First-principles data

GeB3 in Imma, p-type transport by HSE06 with spin–orbit coupling → Seebeck coefficient at 300 K (doping 1e+18 per cm³) 601 μV/K, Seebeck coefficient at 300 K (doping 1e+19 per cm³) 404 μV/K, Seebeck coefficient at 300 K (doping 1e+20 per cm³) 222 μV/K, Seebeck coefficient at 300 K (doping 1e+21 per cm³) 99 μV/K
Y3Ga5O12 in Ia-3d, substitutional Zr on the Y site by r2SCAN with HSE06 band edges (remark: further charges may be stable) → transition level above valence band (+1/0) 4.49 eV, transition level below conduction band (+1/0) 0.86 eV
ordered Cd0.25Zn0.75Te in P-43m, Te_i migration, path: the easiest that leads in all three directions by r2SCAN+rVV10 on a learned potential's paths → migration barrier in all three directions 0.34 eV
V2Ru3In in P4/mmm, (001) surface by r²SCAN → surface energy 1.55 J/m²
MgZrO3 in R3c, electron transport by HSE06 with spin–orbit coupling → highest power factor over relaxation time (300 K) 36 ×10¹⁰ W/(m K² s), highest power factor over relaxation time (600 K) 61 ×10¹⁰ W/(m K² s), highest power factor over relaxation time (900 K) 70 ×10¹⁰ W/(m K² s)
TaIrGe in F-43m by r²SCAN (remark: signs depend on the cell's orientation) → piezoelectric strain coefficient (d14) 0.1 pC/N
Sr3Ga3Al in C2/m by r²SCAN → elastic constant (C11) 53.5 GPa, elastic constant (C12) 32.6 GPa, elastic constant (C13) 19.3 GPa, elastic constant (C22) 63.2 GPa, elastic constant (C23) 17.8 GPa, elastic constant (C33) 82.7 GPa
YTaO4 in Cmc21 by HSE06 (remark: without LO-TO splitting) → highest zone-center phonon frequency 917 cm⁻¹ [experiment: YTaO4 (M fergusonite (monoclinic)): highest zone-centre phonon = 825 cm⁻¹ (Raman-active modes only, Raman spectroscopy)]
TaPdCu4 in F-43m by BLYP → density of states within about 0.2 eV of the Fermi level 0.587 states/eV per atom
KCd2MoF8 in P2/m by HSE06 → computed band gap 2.86 eV
KTb(C2O4)(SO4)·H2O in P2_1/c by r2SCAN+rVV10 → quadrupole coupling size (S) 2.44 MHz, highest NQR line (S) 1.32 MHz
AgMnCrS4 in Imma, at T = 300 K by r²SCAN → frequency below which heat is carried in 100 nm grains (50%) 64 cm-1, frequency below which heat is carried in 100 nm grains (90%) 187 cm-1
PdAuTeO6 in C2/c by r2SCAN shifted to the HSE06 gap → computed onset above band gap 0.21 eV, onset of direct absorption at 10 per μm 1.60 eV, efficiency of an ideal solar cell 0.5 μm thick by direct absorption 27.1 %
NaMg3AlMo5O20 in P-1 by r²SCAN → elastic constant (C44) 27.3 GPa, elastic constant (C55) 27.3 GPa, elastic constant (C66) 26.0 GPa, elastic constant (C14) -0.3 GPa, elastic constant (C15) 1.7 GPa, elastic constant (C16) 1.6 GPa
amorphous Zr0.7Ti0.3O1.45N0.36 on Si by r²SCAN (remark: a learned potential made the glass; this method failed its lab check) → insulator density 4.899 g/cm³, insulator's optical permittivity 5.354
TiRuPt in Cm by r²SCAN → mean interband ε2 from 800 to 2500 nm 43
TiCo6Si6 in P6/mmm by r²SCAN → quadrupole coupling size (Co) 29.1 MHz, highest NQR line (Co) 5.80 MHz
hcp Sc in P63/mmc by HSE06 → bulk modulus 60 GPa [experiment: bulk modulus = 56.7 GPa (298 K)]
ScSbSe3 in R3m, missing Sb atom by HSE06 (remark: further charges may be stable) → transition level above valence band (0/-1) 0.01 eV, transition level below conduction band (0/-1) 1.23 eV, transition level above valence band (-1/-2) 0.04 eV, transition level below conduction band (-1/-2) 1.20 eV, transition level above valence band (-2/-3) 0.09 eV, transition level below conduction band (-2/-3) 1.15 eV
SnGeSi4 in P2/m by HSE06 → computed least direct gap 0.59 eV
Tl2OsBr6 in I4/mmm, 189Os Mössbauer effect by r2SCAN+rVV10 → isomer shift against a source of ¹⁸⁹Ir (Os) 0.99 mm/s
ScCr3As3 in P4/nmm by r2SCAN+rVV10 → density 5.59 g/cm³, energy above competing phases 241 meV/atom, cohesive energy 3.97 eV/atom, states at Fermi level 0.52 per eV per atom
CaCr4O8 in R-3m by r2SCAN+U → formation energy -2.35 eV per atom
ZrSnSe2Te2 in C2/m by LDA → density of states within about 0.2 eV of the Fermi level 0.420 states/eV per atom